Simulation summary

Calculations on Pb4Ga2NbVO12 (I4/mmm, no. 139) with optB86b-vdW (remark: doubtful: it includes the strain energy of another functional's geometry) yield an energy of mixing from Pb2GaNbO6 and Pb2GaVO6 in the P4/mmm structure of -0.038 meV/atom.